Calculated properties

[r2SCAN+rVV10] S8TcTl3U3 [R-3m, rhombohedral]: energy above hull = 119 meV/atom, cohesive energy = 4.91 eV/atom, states at Fermi level = 0.35 per eV per atom, unenhanced Sommerfeld coefficient = 12.3 mJ/(mol K²), density = 7.10 g/cm³, formation energy with spin-orbit coupling = -1.127 eV/atom
[r2SCAN+rVV10] Ag4CdCl8 [R-3]: energy above hull = 50 meV/atom, cohesive energy = 2.66 eV/atom, states at Fermi level = 0.59 per eV per atom, unenhanced Sommerfeld coefficient = 18.2 mJ/(mol K²), density = 4.50 g/cm³
[r²SCAN] PdPt2Sc3 [P4/mmm, tetragonal]: energy above hull = 18 meV/atom, cohesive energy = 5.77 eV/atom, states at Fermi level = 0.56 per eV per atom, unenhanced Sommerfeld coefficient = 7.92 mJ/(mol K²), density = 9.83 g/cm³, formation energy with spin-orbit coupling = -1.161 eV/atom
[r²SCAN] SrTaO3 [P4/mbm]: energy above hull = 72 meV/atom, cohesive energy = 6.78 eV/atom, states at Fermi level = 0.24 per eV per atom, unenhanced Sommerfeld coefficient = 2.80 mJ/(mol K²), density = 8.05 g/cm³, formation energy with spin-orbit coupling = -3.123 eV/atom
[r²SCAN] Mg3MnPt4 [Pmma, orthorhombic]: energy above hull = 40 meV/atom, cohesive energy = 4.72 eV/atom, states at Fermi level = 0.21 per eV per atom, unenhanced Sommerfeld coefficient = 3.92 mJ/(mol K²), density = 12.29 g/cm³, formation energy with spin-orbit coupling = -0.796 eV/atom
[r²SCAN] B2LaRu3 [P6/mmm, hexagonal]: energy above hull = 50 meV/atom, cohesive energy = 6.31 eV/atom, states at Fermi level = 0.62 per eV per atom, unenhanced Sommerfeld coefficient = 8.70 mJ/(mol K²), density = 9.46 g/cm³
[r²SCAN] Pt3Rh2Ru4 [C2/m, monoclinic]: energy above hull = 24 meV/atom, cohesive energy = 5.91 eV/atom, states at Fermi level = 0.97 per eV per atom, unenhanced Sommerfeld coefficient = 20.61 mJ/(mol K²), density = 15.6 g/cm³, formation energy with spin-orbit coupling = -0.010 eV/atom
[r²SCAN] O6RaRe2 [Cmmm, orthorhombic]: energy above hull = 40 meV/atom, cohesive energy = 5.77 eV/atom, states at Fermi level = 0.32 per eV per atom, unenhanced Sommerfeld coefficient = 6.84 mJ/(mol K²), density = 9.10 g/cm³, formation energy with spin-orbit coupling = -2.034 eV/atom
[r²SCAN] CdCo2Sc3 [P4/mmm, tetragonal]: energy above hull = 0.0 meV/atom, cohesive energy = 4.11 eV/atom, states at Fermi level = 0.45 per eV per atom, unenhanced Sommerfeld coefficient = 6.36 mJ/(mol K²), density = 5.70 g/cm³
[r²SCAN] Sr2Ag4In5 [Immm]: energy above hull = 70 meV/atom, cohesive energy = 2.75 eV/atom, states at Fermi level = 0.37 per eV per atom, unenhanced Sommerfeld coefficient = 9.6 mJ/(mol K²), density = 7.30 g/cm³
[r²SCAN] LaN2 [C2/c, monoclinic]: energy above hull = 0.0 meV/atom, cohesive energy = 5.55 eV/atom, states at Fermi level = 0.50 per eV per atom, unenhanced Sommerfeld coefficient = 3.54 mJ/(mol K²), density = 6.31 g/cm³
[r²SCAN] SrCaGe4 [Immm]: energy above hull = 108 meV/atom, cohesive energy = 3.69 eV/atom, states at Fermi level = 0.32 per eV per atom, unenhanced Sommerfeld coefficient = 4.50 mJ/(mol K²), density = 4.71 g/cm³
[r²SCAN] Hf3Pd4 [R-3]: energy above hull = 16 meV/atom, cohesive energy = 5.80 eV/atom, states at Fermi level = 0.54 per eV per atom, unenhanced Sommerfeld coefficient = 8.96 mJ/(mol K²), density = 12.95 g/cm³, formation energy with spin-orbit coupling = -0.735 eV/atom
[r²SCAN] Cu3FePd6 [P21/m, monoclinic]: energy above hull = 37 meV/atom, cohesive energy = 4.21 eV/atom, states at Fermi level = 0.41 per eV per atom, unenhanced Sommerfeld coefficient = 9.6 mJ/(mol K²), density = 10.65 g/cm³
[r²SCAN] ordered FeGa0.5Al0.5 [P4/mmm, tetragonal]: energy above hull = 0.0 meV/atom, cohesive energy = 4.13 eV/atom, states at Fermi level = 0.23 per eV per atom, unenhanced Sommerfeld coefficient = 1.06 mJ/(mol K²), density = 6.77 g/cm³
[r²SCAN] BBa2GePd6 [R-3m, rhombohedral]: energy above hull = 39 meV/atom, cohesive energy = 4.45 eV/atom, states at Fermi level = 0.53 per eV per atom, unenhanced Sommerfeld coefficient = 12.4 mJ/(mol K²), density = 8.51 g/cm³
[r²SCAN] GeRh5Sc2Si2 [P4/mbm, tetragonal]: energy above hull = 74 meV/atom, cohesive energy = 5.81 eV/atom, states at Fermi level = 0.42 per eV per atom, unenhanced Sommerfeld coefficient = 9.9 mJ/(mol K²), density = 8.13 g/cm³
[r²SCAN] Ca8GaRh2 [Cm, monoclinic]: energy above hull = 79 meV/atom, cohesive energy = 3.02 eV/atom, states at Fermi level = 0.82 per eV per atom, unenhanced Sommerfeld coefficient = 21.3 mJ/(mol K²), density = 3.02 g/cm³
[r²SCAN] CaGaZn2 [Amm2, orthorhombic]: energy above hull = 44 meV/atom, cohesive energy = 2.33 eV/atom, states at Fermi level = 0.32 per eV per atom, unenhanced Sommerfeld coefficient = 2.96 mJ/(mol K²), density = 5.29 g/cm³
[r²SCAN] PtCu2Au3 [C2/m]: energy above hull = 38 meV/atom, cohesive energy = 4.01 eV/atom, states at Fermi level = 0.30 per eV per atom, unenhanced Sommerfeld coefficient = 4.20 mJ/(mol K²), density = 16.57 g/cm³, formation energy with spin-orbit coupling = -0.051 eV/atom
[r²SCAN] Y4Ir3Au [P4/mmm]: energy above hull = 0.0 meV/atom, cohesive energy = 6.05 eV/atom, states at Fermi level = 0.35 per eV per atom, unenhanced Sommerfeld coefficient = 6.48 mJ/(mol K²), density = 11.31 g/cm³, formation energy with spin-orbit coupling = -0.875 eV/atom
[r²SCAN] AgNbZn6 [P4/mmm, tetragonal]: energy above hull = 65 meV/atom, cohesive energy = 2.32 eV/atom, states at Fermi level = 0.40 per eV per atom, unenhanced Sommerfeld coefficient = 7.60 mJ/(mol K²), density = 8.27 g/cm³
[r²SCAN] AgAl8Sc2 [P4/mmm, tetragonal]: energy above hull = 61 meV/atom, cohesive energy = 3.90 eV/atom, states at Fermi level = 0.36 per eV per atom, unenhanced Sommerfeld coefficient = 9.5 mJ/(mol K²), density = 3.56 g/cm³
[r2SCAN+rVV10] BaLa2Sb2 [P4/mbm]: energy above hull = 110 meV/atom, cohesive energy = 4.44 eV/atom, states at Fermi level = 0.76 per eV per atom, unenhanced Sommerfeld coefficient = 8.95 mJ/(mol K²), density = 6.27 g/cm³, formation energy with spin-orbit coupling = -1.185 eV/atom